DFT results

Task: estimate the r²SCAN+rVV10 result for a film of rhombohedral PtTe (0001) on orthorhombic W₂C (101).
Answer: interface separation energy 2.24 J/m², shortest nearest-neighbor distance across the interface 2.65 Å and interfacial contact potential 0.541 eV

Q: What does r²SCAN+U+rVV10 give for MoBr₃ (space group P6₃/mcm) (temperature: 300 K)?
A: The median mean free path of heat-carrying phonons is 16 nm, the median vg of heat-carrying phonons is 2.2 km s⁻¹ and the median phonon lifetime (heat-carrying modes) is 6.7 ps.

Q: What does DFT (r2SCAN) give for BaMgTe2O7 (space group Ama2) (remark: without LO-TO splitting)?
A: The highest-frequency Γ mode without LO–TO splitting is 803 cm^-1.

Task: estimate the DFT (r2SCAN) result for PdAuZn₅ (space group P4/mmm).
Answer: density of electronic states at εF 0.29 per eV per atom